First-principles data

Formula & Space group & Method & Result \\
\hline
Mg2Pd3Sn & C2/m & PET-MAD-S 1.6 (machine-learned potential) & conventional cell volume (12 atoms) 196.9 Å³ \\
Mg$_2$Y$_3$Al & #164 & r2SCAN+SOC & cell volume V 156.0 Å³; number of atoms in the cell 6 \\
Mg3Cd2ZnTe6 & P3m1 & r²SCAN & volume of the unit cell (12 atoms) 399.4 Å³; volume per atom 33.28 Å³ \\
YMgCo$_2$Ge$_2$ & #164 & r²SCAN & unit cell volume (Z = 1) 97.38 Å³; volume per atom 16.23 Å³ \\
ZnBe$_3$Te$_4$ & #156 & r2SCAN+rVV10 & unit cell volume 190.6 Å³; number of atoms in the cell 8 \\
W$_3$MoO$_{12}$ & #99 & PET-OMat-S (machine-learned potential) & cell volume V 229.1 Å³; number of formula units Z 1 \\
BiScIrO$_6$ & #3 & r2SCAN+rVV10 & unit cell volume 224.6 Å³; number of atoms in the cell 18 \\
Al$_5$InSb$_6$ & #157 & MACE-MPA-0 (machine-learned potential) & unit-cell volume 370.2 Å³; number of formula units Z 1 \\
Mg$_3$Ag$_2$Zn & #65 & PET-OMat-S (machine-learned potential) & unit cell volume 219.4 Å³; number of formula units Z 2 \\
Cu$_2$ZrCl$_6$ & #146 & r2SCAN+D3(BJ) & volume of the conventional unit cell (hexagonal axes, 27 atoms) 620.1 Å³ \\
Po$_3$Se$_4$ & #2 & r2SCAN+rVV10 & cell volume (7 atoms) 211.7 Å³ \\
Mo9O23F8 & P1 & r2SCAN+U+rVV10 & volume of the unit cell (Z = 1) 568.4 Å³; volume per atom 14.21 Å³ \\